Simulation summary

Within r2SCAN+rVV10, Ge3TeSe2 (Cmc2_1, no. 36) is found to have an electron effective mass m* (in-plane) of 0.53 m_0, an electron DOS effective mass of 0.57 m_0, an effective density of states in the conduction band at 300 K of 1.1e+19 cm^-3, a splitting between the lowest and second-lowest conduction bands of 0.33 eV, an effective mass of holes of 0.62 m_0 and an in-plane effective mass of holes of 0.70 m_0.
SnCd2Br6 (C2/m, no. 12) was studied in r2SCAN+rVV10, where its electron effective mass m* (in-plane) equals 0.53 m_0, its electron DOS effective mass equals 0.60 m_0, its effective density of states in the conduction band at 300 K equals 1.2e+19 cm^-3, its splitting between the lowest and second-lowest conduction bands equals 0.49 eV, its effective mass of holes equals 1.4 m_0 and its in-plane effective mass of holes equals 1.6 m_0.
CoNaBr3 (Ama2, no. 40) was studied in r2SCAN+U+rVV10, where its electron effective mass m* (in-plane) equals 11 m_0, its electron DOS effective mass equals 13 m_0, its effective density of states in the conduction band at 300 K equals 1.2e+21 cm^-3, its E(next same-spin CB) − E(lowest CB) equals 0.00 eV, its effective mass of holes equals 2.7 m_0 and its in-plane effective mass of holes equals 1.8 m_0.
Within r2SCAN+rVV10, MnSb2N4H8S4 (C2/c, no. 15) is found to have an electron effective mass m* (in-plane) of 0.97 m_0, an electron DOS effective mass of 1.5 m_0, an effective density of states in the conduction band at 300 K of 4.8e+19 cm^-3, an E(next same-spin CB) − E(lowest CB) of 0.95 eV, an effective mass of holes of 8.9 m_0 and an in-plane effective mass of holes of 6.6 m_0.